- Na5Ti2S6 (C2/c): r2SCAN V_zz at the Ti nucleus -2.47 ×10²¹ V/m², EFG asymmetry parameter η at the Ti site 0.16, unsigned quadrupole coupling constant (QCC) of Ti 14.8 MHz, max. NQR freq. (Ti) 3.16 MHz
- Sc3Ru4Ga (P4/mmm): r2SCAN V_zz at the Ga nucleus -2.48 ×10²¹ V/m², EFG asymmetry parameter η at the Ga site 0.00, unsigned quadrupole coupling constant (QCC) of Ga 10.3 MHz, max. NQR freq. (Ga) 5.13 MHz
- Ba2Ir3 (Cmce): r2SCAN V_zz at the Ba nucleus -13.7 ×10²¹ V/m², EFG asymmetry parameter η at the Ba site 0.35, unsigned quadrupole coupling constant (QCC) of Ba 78.2 MHz, max. NQR freq. (Ba) 39.9 MHz
- SrAs2S4 (Cc): r²SCAN+rVV10 V_zz at the Sr nucleus 6.87 ×10²¹ V/m², EFG asymmetry parameter η at the Sr site 0.45, unsigned quadrupole coupling constant (QCC) of Sr 50.7 MHz, max. NQR freq. (Sr) 8.30 MHz
- GdBiCuO4 (I4mm): r²SCAN+U+rVV10 V_zz at the Gd nucleus -5.28 ×10²¹ V/m², EFG asymmetry parameter η at the Gd site 0.02, unsigned quadrupole coupling constant (QCC) of Gd 162 MHz, max. NQR freq. (Gd) 81.1 MHz, V_zz at the Bi nucleus -11.1 ×10²¹ V/m², EFG asymmetry parameter η at the Bi site 0.00
- Ba2Pt5P (I4mm): r2SCAN V_zz at the Ba nucleus 17.9 ×10²¹ V/m², EFG asymmetry parameter η at the Ba site 0.42, unsigned quadrupole coupling constant (QCC) of Ba 102 MHz, max. NQR freq. (Ba) 52.7 MHz, V_zz at the P nucleus 0.14 ×10²¹ V/m², EFG asymmetry parameter η at the P site 0.00
- CaFeAl4 (Pmma): r2SCAN V_zz at the Ca nucleus 1.88 ×10²¹ V/m², EFG asymmetry parameter η at the Ca site 0.87, unsigned quadrupole coupling constant (QCC) of Ca 1.86 MHz, max. NQR freq. (Ca) 0.365 MHz, V_zz at the Fe nucleus -3.75 ×10²¹ V/m², EFG asymmetry parameter η at the Fe site 0.99
- Hf2Pd2AlSb (I-42d): r2SCAN V_zz at the Hf nucleus -9.98 ×10²¹ V/m², EFG asymmetry parameter η at the Hf site 0.94, unsigned quadrupole coupling constant (QCC) of Hf 813 MHz, max. NQR freq. (Hf) 158 MHz, V_zz at the Al nucleus -0.25 ×10²¹ V/m², EFG asymmetry parameter η at the Al site 0.00
- Sr2EuAmO6 (P21/c): r2SCAN V_zz at the Sr nucleus -5.49 ×10²¹ V/m², EFG asymmetry parameter η at the Sr site 0.43, unsigned quadrupole coupling constant (QCC) of Sr 40.5 MHz, max. NQR freq. (Sr) 6.65 MHz
- Sr6RhPd (Amm2): r²SCAN+rVV10 V_zz at the Rh nucleus -2.02 ×10²¹ V/m², EFG asymmetry parameter η at the Rh site 0.53, V_zz at the Pd nucleus -4.65 ×10²¹ V/m², EFG asymmetry parameter η at the Pd site 0.96, unsigned quadrupole coupling constant (QCC) of Pd 74.2 MHz, max. NQR freq. (Pd) 19.8 MHz
- potassium hexafluorozirconate (Cmcm): r2SCAN V_zz at the K nucleus 0.53 ×10²¹ V/m², EFG asymmetry parameter η at the K site 0.17, unsigned quadrupole coupling constant (QCC) of K 0.776 MHz, max. NQR freq. (K) 0.390 MHz, V_zz at the Zr nucleus -8.28 ×10²¹ V/m², EFG asymmetry parameter η at the Zr site 0.78
- Sc4NiSi8 (Pmm2): r2SCAN V_zz at the Ni nucleus -0.81 ×10²¹ V/m², EFG asymmetry parameter η at the Ni site 0.83, unsigned quadrupole coupling constant (QCC) of Ni 3.16 MHz, max. NQR freq. (Ni) 1.75 MHz
- CsNa3Sr4Cl12 (Im-3): r²SCAN+rVV10 V_zz at the Cs nucleus 0.00 ×10²¹ V/m², V_zz at the Na nucleus 1.75 ×10²¹ V/m², EFG asymmetry parameter η at the Na site 0.17, unsigned quadrupole coupling constant (QCC) of Na 4.41 MHz, max. NQR freq. (Na) 2.21 MHz, V_zz at the Sr nucleus 0.46 ×10²¹ V/m²
- KAgCr2O7 (Pnma): r2SCAN V_zz at the K nucleus -1.27 ×10²¹ V/m², EFG asymmetry parameter η at the K site 0.72, unsigned quadrupole coupling constant (QCC) of K 1.85 MHz, max. NQR freq. (K) 1.00 MHz, V_zz at the Ag nucleus 6.69 ×10²¹ V/m², EFG asymmetry parameter η at the Ag site 0.28
- Na3Ba2EuBiSb2 (Amm2): r²SCAN+rVV10 V_zz at the Sb nucleus -2.99 ×10²¹ V/m², EFG asymmetry parameter η at the Sb site 0.84, unsigned quadrupole coupling constant (QCC) of Sb 39.2 MHz, max. NQR freq. (Sb) 10.6 MHz
- CeMgTl (P-62m): r2SCAN V_zz at the Mg nucleus -0.38 ×10²¹ V/m², EFG asymmetry parameter η at the Mg site 0.19, unsigned quadrupole coupling constant (QCC) of Mg 1.84 MHz, max. NQR freq. (Mg) 0.549 MHz